First-principles data

CaCuAu₄ (C2/m, #12) by r²SCAN → energy above the convex hull 58 meV atom⁻¹, energy of cohesion 3.66 eV/atom, density of states at the Fermi level 0.25 per eV per atom, bare linear specific-heat coefficient γ_b 3.54 mJ/(mol K²), mass density 13.13 g/cm3, E_form (SOC) -0.377 eV/atom